First-principles data

compound  theory  remark  result
pyrochlore Tc2Sm2O7  r2SCAN  -  bulk-to-shear modulus ratio 2.06; vl 6.75 km/s; transverse sound velocity 3.67 km/s; mean sound speed 4.09 km/s; TD 523 K; κ_min 1.4 W/m·K
a-Zr0.64Y0.36O0.728N0.728  r2SCAN+rVV10  a learned potential made the glass  high-frequency relative permittivity (ε∞) 5.93; ε(0) 28.1